We ran HSE06 on CaRbCsCl4 (No. 107) and found that its computed direct gap E_g,dir is 6.325 eV.

When Tl2Nb3Cl9 (C2/m) is calculated with HSE06, the computed band gap is 1.48 eV.

We ran r2SCAN+rVV10 with HSE06 band edges on P21/m PbTi3O7(101) on R-3m CdCl2(0001), fit 2 and found that its valence band offset of PbTi3O7 with respect to CdCl2 is 1.37 eV and its conduction band offset of PbTi3O7 with respect to CdCl2 is -0.204 eV.

When AuCuLa2 (No. 38) is calculated with r2SCAN, the incompressibility is 60 GPa.

We ran r2SCAN with HSE06 band edges on melilite-type ZnSr2Si2O7 (remark: only lower bounds) and found that its n-type doping limit (E_CBM − E_F) is 0.73 eV.

When ScIr6Al5 (Immm) is calculated with r2SCAN, the lightness in the CIE L*a*b* color space is 72, the CIE a* is 0.00, the colour coordinate b* is 2 and the CIELAB chroma is 2.

When RhCoTe4 (No. 10) is calculated with r2SCAN+rVV10 (remark: metallic, and in good metals electrons carry most of the heat), the K/G is 2.38, the longitudinal wave speed c_L is 3.27 km s⁻¹, the transverse sound velocity is 1.70 km s⁻¹, the v_m is 1.90 km s⁻¹, the Debye temp. is 198 K and the κ_L,min is 0.45 W/m·K.

We ran r2SCAN+rVV10 shifted to the HSE06 gap on LuPS4 (No. 2) and found that its 589 nm refractive index for polarization 28° off the c-axis is 2.31, its refractive index at 589 nm for light polarized at 23° to b is 2.40 and its refractive index (589 nm, nearly ⊥ bc plane) is 2.50.